First-principles data

T-yttrium tantalate, Ti_{Ta} / HSE06 / (+/-) transition level above the valence band: 1.20 eV / (+/-) transition level below the conduction band: 4.86 eV / (-/2-) double acceptor level above the valence band: 4.93 eV / (-/2-) double acceptor level below the conduction band: 1.13 eV
Au3Ga4Si2Sr2 (Cmmm, no. 65) / r2SCAN / strontium electric field gradient (Vzz): 2.69 ×10²¹ V/m² / EFG asymmetry (Sr): 0.26 / magnitude of the Sr quadrupole coupling constant: 19.8 MHz / highest zero-field quadrupole resonance frequency of the Sr nuclei: 3.28 MHz / silicon electric field gradient (Vzz): 2.57 ×10²¹ V/m²
CaFeLaO6Sn (Pc, no. 7) / r2SCAN+U / electron effective mass for density of states calculations: 26 m₀ / conduction band effective density of states Nc at 300 K: 3.3e+21 cm^-3 / energy separation to the next conduction band of the same spin: 0.00 eV / effective mass of holes: 3.0 m₀ / hole density-of-states effective mass: 4.0 m₀ / Nv at 300 K: 2e+20 cm^-3
Ba2Pd4GaSb3 (P-4m2) / r2SCAN / average Bader volume of Ba: 25.7 Å^3 / average Bader volume of Pd: 22.4 Å^3 / average Bader volume of Ga: 18.8 Å^3 / average Bader volume of Sb: 25.9 Å^3
PdPt3Se8 (R-3m, no. 166) / r2SCAN+rVV10 / N(EF) with SOC: 0.07 per eV per atom
amorphous Si77Y23 oxynitride with 17% N / r2SCAN+rVV10 (remark: a learned potential made the glass; this method failed its lab check; its conductivities tend to be low) / Allen-Feldman thermal conductivity at 100 K: 0.395 W/m-K / Allen-Feldman thermal conductivity at 150 K: 0.553 W/m-K / Allen-Feldman thermal conductivity at 200 K: 0.666 W/m-K / Allen-Feldman thermal conductivity at 250 K: 0.749 W/m-K / Allen-Feldman thermal conductivity at 400 K: 0.899 W/m-K / Allen-Feldman thermal conductivity at 500 K: 0.954 W/m-K
PdSiTe3 (C2/m, no. 12) / r2SCAN+rVV10 / silicon electric field gradient (Vzz): -0.94 ×10²¹ V/m² / EFG asymmetry (Si): 0.28
P4/nmm LaCuOS(001) on Fdd2 Au2O3(110) / r2SCAN+rVV10 / shortest nearest-neighbor distance across the interface: 1.83 Å / interfacial dipole energy: -1.62 eV
Pd6SbSc (P4/mmm, no. 123) / PBEsol / density of states within about 0.2 eV of the Fermi energy: 0.312 states/eV per atom
silver metaphosphate (P21/c, no. 14), Va_{Ag} / r2SCAN with HSE06 band edges (remark: further charges may be stable) / zero-phonon energy for electron capture at a centre of charge 0: 2.66 eV / Franck–Condon relaxation energy on electron trapping by the 0 charge state: 0.98 eV / average phonon energy for electron capture in charge state 0: 68 meV / classical barrier for nonradiative electron capture in the 0 charge state: 0.72 eV / photoluminescence peak energy for radiative recombination of a conduction-band electron with the defect in charge state 0: 1.68 eV / free-to-bound emission linewidth at 300 K (electron capture in charge state 0): 0.65 eV
Y2Au2Ga (Cmmm) / MACE-MPA-0 (machine-learned potential) / Hill shear modulus: 24.93 GPa / E_Hill: 67.02 GPa / Poisson's ratio (Voigt–Reuss–Hill average): 0.344 / longitudinal acoustic velocity (polycrystalline average): 3.348 km s⁻¹ / isotropic aggregate VS: 1.632 km s⁻¹ / ΘD (elastic): 192.6 K
BCsLi2S3 (Pnma, no. 62) / r2SCAN / r.m.s. amplitude of vibration of boron parallel to the a axis at 298 K: 0.130 Å / square root of the b-axis mean-square displacement of B at 298 K: 0.128 Å / rms displacement of B along c at 298 K: 0.117 Å / r.m.s. amplitude of vibration of sulfur parallel to the a axis at 298 K: 0.165 Å / square root of the b-axis mean-square displacement of S at 298 K: 0.128 Å / rms displacement of S along c at 298 K: 0.152 Å
AsF10H2Tl (P21/c, no. 14) / r2SCAN+rVV10 / Pugh's ratio B/G: 2.81 / P-wave velocity VP: 2.84 km s⁻¹ / transverse speed of sound: 1.40 km s⁻¹ / average speed of sound: 1.57 km s⁻¹ / Debye temperature: 205 K / minimum lattice thermal conductivity: 0.61 W/m-K
Fe4MnW (F-43m, no. 216) / r2SCAN / CIELAB lightness L*: 82 / a* coordinate in CIELAB color space: -1 / b* value: 5 / C* (CIELAB color): 5
Ga4LaPt2Rh (R-3m, no. 166) / r2SCAN / real relative permittivity (n² − k²) at 633 nm: -0.76 / imaginary part of the dielectric function at 633 nm: 14
non-crystalline O0.625Al0.25Si0.125, N_{i}, mean over sites / HSE06 (remark: this method failed its lab check; a learned potential made the glass; HSE06 spreads holes too much in silica) / (+/0) donor level above the valence band: 1.83 eV / donor ionization energy (+/0): 3.90 eV / acceptor ionization energy (0/-): 2.97 eV / (0/-) acceptor level below the conduction band: 2.76 eV / (-/2-) double acceptor level above the valence band: 3.37 eV / (-/2-) double acceptor level below the conduction band: 2.36 eV
wurtzite GaN (P63mc), Cd on Ga's site next to Mn on Ga's site / HSE06 (remark: shallow levels aren't counted) / highest stable charge state q_max: 1 e / lowest stable charge state q_min: -2 e
HfSnS3 (Pnma) / r2SCAN and r2SCAN+rVV10 / ion-clamped dielectric constant: 7.95 / ε_ionic: 12.7 / index of refraction (n): 2.82 / linear birefringence: 0.240 / sub-gap reflectivity R: 0.227 / optical polarizability: 19.7 Å³ per formula unit
Bi2Mg2Sr (P-3m1, no. 164), at 600 K / r2SCAN+rVV10 / cubic force at classical thermal amplitudes (% of harmonic): 29 / 4ph percentage of the scattering rate of heat-carrying modes: 19 / percentage contribution of tunneling to thermal conductivity: 3
AsCuIn2S2 (I-4m2, no. 119), at 300 K / r2SCAN / κ_lat: 6.2 W/m-K / κ_lat without phonon-isotope scattering: 6.2 W/m-K / phonon thermal conductivity κph in grains of size 100 nm: 2.9 W/m-K / lattice thermal diffusivity: 3.8 mm²/s / volumetric heat capacity at constant volume: 1.64 MJ/(m³ K) / heat-capacity-weighted mean anharmonic linewidth relative to frequency (%): 2.4
Ag9CaIn2 (R-3m, no. 166) / r2SCAN / ΔHf: -0.07 eV atom⁻¹
a-Ta0.6Si0.4O2.3 deposited on Si3Ge / dielectric-dependent PBE0 (remark: a learned potential made the glass; this method failed its lab check) / calculated Eg (insulator): 6.380 eV
Cr3GaTe8Zn2 (R-3m, no. 166), at 300 K / r2SCAN+rVV10 / frequency at 50% cumulative lattice thermal conductivity for 100 nm grains: 46 cm^-1 / frequency at 90% cumulative lattice thermal conductivity for 100 nm grains: 98 cm^-1
AlNZr6 (R-3, no. 148) / r2SCAN / plasma frequency: 2.73 eV / square root of the mean-square Fermi velocity: 2.57 ×10⁵ m/s / electrical resistivity times electron MFP: 17.7 ×10⁻¹⁶ Ω m² / minimum unscreened plasma frequency: 2.51 eV / highest plasma frequency ωp in any direction: 3.11 eV / product of resistivity and electron mean free path along the most favourable axis: 12.9 ×10⁻¹⁶ Ω m²